{"compound": "triclinic thallium difluorophosphate (TlPO2F2)", "space_group": "P-1", "method": "rev-vdW-DF2", "D_calc [g/cc]": 4.85, "decomposition energy ΔE_d (compound minus competing phases) [meV per atom]": 0}
{"compound": "TiFeCoSi", "space_group": "P4/nmm", "method": "r²SCAN", "D_calc [g/cc]": 6.91, "decomposition energy ΔE_d (compound minus competing phases) [meV per atom]": 26, "cohesive energy [eV per atom]": 5.27, "electronic DOS g(E_F) [per eV per atom]": 0.26}